Calculations on Ca3RuO6 (R-3, #148) with r2SCAN yield a Cv (T = 50 K) of 21 J/(mol K), a Cv (T = 100 K) of 76 J/(mol K), a Cv (T = 200 K) of 159 J/(mol K), a Cv (T = 298 K) of 199 J/(mol K), a Cv (T = 600 K) of 235 J/(mol K) and a Cv (T = 1000 K) of 244 J/(mol K).

Calculations on La2ZnSe4 (Fd-3m, #227) with r2SCAN+rVV10 yield a Cv (T = 50 K) of 78.4 J/(mol K), a Cv (T = 100 K) of 135.8 J/(mol K), a Cv (T = 200 K) of 163.1 J/(mol K), a Cv (T = 298 K) of 169.4 J/(mol K), a Cv (T = 600 K) of 173.6 J/(mol K) and a Cv (T = 1000 K) of 174.3 J/(mol K).

Calculations on stannite copper zinc silicon selenide (Cu2ZnSiSe4) with r2SCAN yield a Cv (T = 50 K) of 64.0 J/(mol K), a Cv (T = 100 K) of 125.6 J/(mol K), a Cv (T = 200 K) of 172.0 J/(mol K), a Cv (T = 298 K) of 185.6 J/(mol K), a Cv (T = 600 K) of 196.0 J/(mol K) and a Cv (T = 1000 K) of 198.4 J/(mol K).

Calculations on YMnGe (Pnma) with r2SCAN yield a Cv (T = 50 K) of 21.3 J/(mol K), a Cv (T = 100 K) of 50.4 J/(mol K), a Cv (T = 200 K) of 67.2 J/(mol K), a Cv (T = 298 K) of 71.4 J/(mol K), a Cv (T = 600 K) of 73.8 J/(mol K) and a Cv (T = 1000 K) of 74.4 J/(mol K).

With r2SCAN, we obtain for potassium heptafluoroprotactinate(V) (K2PaF7) (C2/c, #15) a Cv (T = 50 K) of 58 J/(mol K), a Cv (T = 100 K) of 126 J/(mol K), a Cv (T = 200 K) of 195 J/(mol K), a Cv (T = 298 K) of 221 J/(mol K), a Cv (T = 600 K) of 242 J/(mol K) and a Cv (T = 1000 K) of 247 J/(mol K).

With r2SCAN+U, we obtain for Mg14ZnFeO16 (P4/mmm, #123) a Cv (T = 50 K) of 22 J/(mol K), a Cv (T = 100 K) of 147 J/(mol K), a Cv (T = 200 K) of 445 J/(mol K), a Cv (T = 298 K) of 598 J/(mol K), a Cv (T = 600 K) of 739 J/(mol K) and a Cv (T = 1000 K) of 778 J/(mol K).

Calculations on Na2BeGeO4 (P2_1/c, #14) with r2SCAN yield a Cv (T = 50 K) of 18.4 J/(mol K), a Cv (T = 100 K) of 59.2 J/(mol K), a Cv (T = 200 K) of 112.8 J/(mol K), a Cv (T = 298 K) of 143.2 J/(mol K), a Cv (T = 600 K) of 180.0 J/(mol K) and a Cv (T = 1000 K) of 192.0 J/(mol K).

With r2SCAN+rVV10, we obtain for Zn(BF4)2 (C2/c) a Cv (T = 50 K) of 48 J/(mol K), a Cv (T = 100 K) of 94 J/(mol K), a Cv (T = 200 K) of 152 J/(mol K), a Cv (T = 298 K) of 188 J/(mol K), a Cv (T = 600 K) of 241 J/(mol K) and a Cv (T = 1000 K) of 261 J/(mol K).

With r2SCAN, we obtain for CdCN2 (R-3m) a Cv (T = 50 K) of 15.6 J/(mol K), a Cv (T = 100 K) of 36.4 J/(mol K), a Cv (T = 200 K) of 58.4 J/(mol K), a Cv (T = 298 K) of 69.2 J/(mol K), a Cv (T = 600 K) of 84.0 J/(mol K) and a Cv (T = 1000 K) of 92.0 J/(mol K).

With r2SCAN, we obtain for ZnAlCr4S8 (F-43m) a Cv (T = 50 K) of 43 J/(mol K), a Cv (T = 100 K) of 146 J/(mol K), a Cv (T = 200 K) of 265 J/(mol K), a Cv (T = 298 K) of 307 J/(mol K), a Cv (T = 600 K) of 337 J/(mol K) and a Cv (T = 1000 K) of 344 J/(mol K).

With r2SCAN, we obtain for potassium tetrahydridozincate (K2ZnH4) (Pnma, #62) a Cv (T = 50 K) of 38.5 J/(mol K), a Cv (T = 100 K) of 66.5 J/(mol K), a Cv (T = 200 K) of 93.1 J/(mol K), a Cv (T = 298 K) of 111.3 J/(mol K), a Cv (T = 600 K) of 142.8 J/(mol K) and a Cv (T = 1000 K) of 159.6 J/(mol K).

With r2SCAN, we obtain for ScVO4 (Cmcm) a Cv (T = 50 K) of 12.6 J/(mol K), a Cv (T = 100 K) of 42.0 J/(mol K), a Cv (T = 200 K) of 85.8 J/(mol K), a Cv (T = 298 K) of 108.6 J/(mol K), a Cv (T = 600 K) of 135.6 J/(mol K) and a Cv (T = 1000 K) of 144.0 J/(mol K).